First-principles data

hexagonal Ge6La2Sr in P6/mmm by r2SCAN → elastic stiffness C11 76.0 GPa, elastic stiffness C12 75.5 GPa, elastic stiffness C13 34.3 GPa, elastic stiffness C33 94.1 GPa, elastic stiffness C44 35.9 GPa
orthorhombic Ag2Al3Y3 in Cmcm by r2SCAN → elastic stiffness C11 135 GPa, elastic stiffness C12 55.5 GPa, elastic stiffness C13 48.8 GPa, elastic stiffness C22 122 GPa, elastic stiffness C23 51.4 GPa, elastic stiffness C33 122 GPa
orthorhombic IrMoRhW in Pmmm by r2SCAN → elastic stiffness C44 216 GPa, elastic stiffness C55 277 GPa, elastic stiffness C66 221 GPa
monoclinic Ca3Mn2N4 in C2/m by r2SCAN → elastic stiffness C11 174 GPa, elastic stiffness C12 61.3 GPa, elastic stiffness C13 62.0 GPa, elastic stiffness C22 150 GPa, elastic stiffness C23 34.3 GPa, elastic stiffness C33 232 GPa
monoclinic BaO8PtV2 in C2/m by r2SCAN → elastic stiffness C11 70.9 GPa, elastic stiffness C12 35.2 GPa, elastic stiffness C13 23.4 GPa, elastic stiffness C22 156 GPa, elastic stiffness C23 69.5 GPa, elastic stiffness C33 106 GPa
triclinic C16H8F4I2N4 in P-1 by r2SCAN+rVV10 → elastic stiffness C44 11.5 GPa, elastic stiffness C55 13.0 GPa, elastic stiffness C66 24.4 GPa, elastic stiffness C14 -7.9 GPa, elastic stiffness C15 4.2 GPa, elastic stiffness C16 -14.6 GPa
tetragonal Ca2Ge4MnRh3 in P-4m2 by r2SCAN → elastic stiffness C11 134 GPa, elastic stiffness C12 85.1 GPa, elastic stiffness C13 98.8 GPa, elastic stiffness C33 151 GPa, elastic stiffness C44 42.6 GPa, elastic stiffness C66 32.8 GPa
tetragonal Nb5SnTa2 in I4/mmm by r2SCAN → elastic stiffness C11 256 GPa, elastic stiffness C12 125 GPa, elastic stiffness C13 146 GPa, elastic stiffness C33 228 GPa, elastic stiffness C44 55.9 GPa, elastic stiffness C66 44.8 GPa
orthorhombic B4MoTb in Pbam by r2SCAN → elastic stiffness C44 214 GPa, elastic stiffness C55 211 GPa, elastic stiffness C66 215 GPa
cubic Ga3Tb in Pm-3m by r2SCAN → elastic stiffness C11 132 GPa, elastic stiffness C12 45.2 GPa, elastic stiffness C44 42.0 GPa
monoclinic Fe4Hf2ScSi4 in C2/m by r2SCAN → elastic stiffness C46 -7.2 GPa
Zr4PtAl in I422 by r2SCAN → elastic stiffness C11 165 GPa, elastic stiffness C12 108 GPa, elastic stiffness C13 106 GPa, elastic stiffness C33 155 GPa, elastic stiffness C44 34.5 GPa, elastic stiffness C66 6.5 GPa